sodium zinc antimonide in P4/nmm | PET-MAD-S 1.6 (machine-learned potential) | unit-cell volume (Z = 2) 144.6 Å³
Hg3Tl2Te4 in C2/c | LAK | volume of the unit cell (36 atoms) 1390 Å³
WSe4 in P4/mcc | r2SCAN | volume of the conventional unit cell (Z = 2) 227.0 Å³
V2Rb7F11 in Cmmm | r²SCAN+U | volume of the unit cell (40 atoms) 778.4 Å³ | volume per atom 19.46 Å³